First-principles data

BaSrMgTeO6 [F-43m], electrons by r²SCAN+SOC → Seebeck coefficient S at T = 300 K and doping concentration 1e+18 cm⁻³ -371 uV/K, Seebeck coefficient S at T = 300 K and doping concentration 1e+19 cm⁻³ -184 uV/K, Seebeck coefficient S at T = 300 K and doping concentration 1e+20 cm⁻³ -55 uV/K
La2H5 [I41/amd], electrons by HSE06+SOC → Seebeck coefficient S at T = 300 K and doping concentration 1e+18 cm⁻³ -3 uV/K, Seebeck coefficient S at T = 300 K and doping concentration 1e+19 cm⁻³ -3 uV/K, Seebeck coefficient S at T = 300 K and doping concentration 1e+20 cm⁻³ -3 uV/K, Seebeck coefficient S at T = 300 K and doping concentration 1e+21 cm⁻³ -6 uV/K
triclinic Sr2La2MgTi3O12 [P1, no. 1], electrons in the conduction band by HSE06+SOC → Seebeck coefficient S at T = 300 K and doping concentration 1e+18 cm⁻³ -559 uV/K, Seebeck coefficient S at T = 300 K and doping concentration 1e+19 cm⁻³ -360 uV/K, Seebeck coefficient S at T = 300 K and doping concentration 1e+20 cm⁻³ -164 uV/K, Seebeck coefficient S at T = 300 K and doping concentration 1e+21 cm⁻³ -25 uV/K
hexagonal BaZn(CO3)F2 [P63/m, no. 176], electrons in the conduction band by HSE06+SOC → Seebeck coefficient S at T = 300 K and doping concentration 1e+18 cm⁻³ -410 uV/K, Seebeck coefficient S at T = 300 K and doping concentration 1e+19 cm⁻³ -218 uV/K, Seebeck coefficient S at T = 300 K and doping concentration 1e+20 cm⁻³ -71 uV/K